orthorhombic BiFeO7Y2 in Imma was studied in r²SCAN+U, where its conventional cell volume equals 561.9 Å³ and its number of atoms in the cell equals 44.
rhombohedral Al2In2N3P in R3m was studied in SevenNet-l3i5 (machine-learned potential), where its conventional cell volume (hexagonal axes) equals 354.7 Å³ and its number of atoms in the cell equals 24.
Within hybrid DFT (HSE06), antifluorite Li2Te in Fm-3m is found to have a conventional cell volume of 272.3 Å³ and a number of formula units Z of 4.
Within MS-B86bl, rock-salt PSc in Fm-3m is found to have a conventional cell volume of 153.0 Å³, a number of formula units Z of 4 and a volume per atom of 19.12 Å³.
Within DFT-PBEsol, cubic PbPtSr in P2_13 is found to have a conventional cell volume (12 atoms) of 352.3 Å³.
ScGa2AlN4 in Cmmm was studied in rSCAN, where its conventional cell volume equals 153.7 Å³ and its number of formula units Z equals 2.
Within DFT-PBEsol, orthorhombic Au3Ca2Ga in Pmm2 is found to have a conventional cell volume of 129.2 Å³ and a number of atoms in the cell of 6.
Within r²SCAN+rVV10, rhombohedral AsLaSeSr3Te2 in R3m is found to have a conventional cell volume (hexagonal axes, Z = 3) of 799.9 Å³.
V3Fe4Ga in Pmmm was studied in DFT-PBEsol, where its conventional cell volume (Z = 1) equals 90.84 Å³.
Cu4AlS5 in I-4 was studied in DFT (r2SCAN), where its conventional cell volume (Z = 2) equals 355.2 Å³ and its volume per atom equals 17.76 Å³.
Within DFT (LDA), cubic Mg2Pu in Fd-3m is found to have a conventional cell volume of 560.1 Å³ and a number of formula units Z of 8.
Within DFT (r2SCAN), tetragonal Al4FeRuTi2 in P-4m2 is found to have a conventional cell volume of 110.5 Å³, a number of atoms in the cell of 8 and a volume per atom of 13.82 Å³.
tetragonal Cl7Mn2Rb3 in I4/mmm was studied in r²SCAN+U, where its conventional cell volume (Z = 2) equals 675.8 Å³.
CsPdO6I in P312 was studied in SevenNet-l3i5 (machine-learned potential), where its conventional cell volume equals 166.0 Å³, its number of atoms in the cell equals 9 and its volume per atom equals 18.44 Å³.
Pr3Au5In in P63/mcm was studied in DFT (r2SCAN), where its conventional cell volume equals 432.2 Å³ and its number of formula units Z equals 2.
monoclinic MoSeTe3W in Pm was studied in optB86b-vdW, where its conventional cell volume equals 290.4 Å³, its number of formula units Z equals 2 and its volume per atom equals 24.20 Å³.